compound	space group	functional	result
D023 HfAl3	No. 139	LDA	conventional cell volume (16 atoms) 260.8 Å³; volume per atom 16.30 Å³
CoNi3Cu2	No. 156	PBEsol	unit cell volume 63.96 Å³; number of formula units Z 1
VWCO	R3m	PET-MAD-S 1.6 (machine-learned potential)	conventional cell volume (hexagonal axes, 12 atoms) 122.3 Å³; volume per atom 10.19 Å³
InGaScAlO6	No. 146	PBEsol	cell volume (hexagonal axes, Z = 3) 316.8 Å³
Co9Ga8Sb2	No. 139	r2SCAN	volume of the unit cell 505.4 Å³; number of atoms in the cell 38; volume per atom 13.30 Å³
Na2GeO3	Cmc21	r2SCAN	cell volume 328.8 Å³; number of formula units Z 4
C5N4	R3c	PBEsol+D3(BJ)	cell volume (hexagonal axes, 54 atoms) 738.6 Å³
SrPb	No. 63	r2SCAN+rVV10	cell volume (Z = 4) 286.5 Å³
Hf3Tc3BeGe2	No. 189	PBEsol	unit cell volume 138.4 Å³; number of atoms in the cell 9; volume per atom 15.38 Å³
BaAu2SnS4	No. 23	HSE06	volume of the conventional unit cell 435.5 Å³; number of atoms in the cell 16
AcZn2PN4	No. 121	r2SCAN	unit-cell volume 199.7 Å³; number of atoms in the cell 16
Cu6Ge	No. 166	r2SCAN	unit cell volume (hexagonal axes) 252.4 Å³; number of atoms in the cell 21